DFT results

Q: What does r²SCAN give for Hf3Pd2Al7 (R-3m)?
A: The mean imaginary part of the interband dielectric function from 800 to 2500 nm is 30.

Q: What does r²SCAN give for Zr2Al3Si2 (C2/m)?
A: The mean imaginary part of the interband dielectric function from 800 to 2500 nm is 36.

Q: What does r²SCAN give for ScHfCu2Sn2 (P3m1)?
A: The mean imaginary part of the interband dielectric function from 800 to 2500 nm is 18.

Q: What does r²SCAN give for Ti2PtZn (I4/mmm)?
A: The mean imaginary part of the interband dielectric function from 800 to 2500 nm is 36.

Q: What does r²SCAN give for Y3RhIr2Al2Sn (Amm2)?
A: The mean imaginary part of the interband dielectric function from 800 to 2500 nm is 40.

Q: What does r²SCAN give for VRh4Pt3 (I4/mmm)?
A: The mean imaginary part of the interband dielectric function from 800 to 2500 nm is 107.

Q: What does r²SCAN give for W3GaAl3Ge2 (C2)?
A: The mean imaginary part of the interband dielectric function from 800 to 2500 nm is 18.

Task: estimate the r²SCAN result for Ba2Mg3ZnGe4 (P-4m2).
Answer: mean imaginary part of the interband dielectric function from 800 to 2500 nm 8.8

Q: What does r²SCAN give for Pd8SiSb2 (C2/m)?
A: The mean imaginary part of the interband dielectric function from 800 to 2500 nm is 36.

Q: What does r²SCAN give for La3Mg2In4 (C2/m)?
A: The mean imaginary part of the interband dielectric function from 800 to 2500 nm is 29.

Q: What does r²SCAN give for HoAu3Al7 (R-3c)?
A: The mean imaginary part of the interband dielectric function from 800 to 2500 nm is 25.

Task: estimate the r²SCAN result for ScZn2Si2 (C2/m).
Answer: mean imaginary part of the interband dielectric function from 800 to 2500 nm 26

Task: estimate the r²SCAN result for LaScTiIr2 (I-4m2).
Answer: mean imaginary part of the interband dielectric function from 800 to 2500 nm 36

Task: estimate the r²SCAN result for RhTi3Te6 (R-3).
Answer: mean imaginary part of the interband dielectric function from 800 to 2500 nm 28

Task: estimate the r²SCAN result for Y3Au2Al7 (R-3m).
Answer: mean imaginary part of the interband dielectric function from 800 to 2500 nm 31

Task: estimate the r²SCAN result for RhPt6Cu (P4/mmm).
Answer: mean imaginary part of the interband dielectric function from 800 to 2500 nm 80

Q: What does r²SCAN give for Pd2PtSb (P4/mmm)?
A: The mean imaginary part of the interband dielectric function from 800 to 2500 nm is 15.

Task: estimate the r²SCAN result for Mg8Au2Ge (Immm).
Answer: mean imaginary part of the interband dielectric function from 800 to 2500 nm 38

Q: What does r²SCAN give for Zr5Sn3B (P63/mcm)?
A: The mean imaginary part of the interband dielectric function from 800 to 2500 nm is 23.

Task: estimate the r²SCAN result for Ni4PdN (C2/c).
Answer: mean imaginary part of the interband dielectric function from 800 to 2500 nm 56